| crystal | symmetry | method | density of electronic states at εF [per eV per atom] |
|---|---|---|---|
| Sc3Ni8Ir | R3m | r2SCAN meta-GGA | 0.85 |
| Mg2Rh4In2B | I4/mmm | r2SCAN meta-GGA | 0.26 |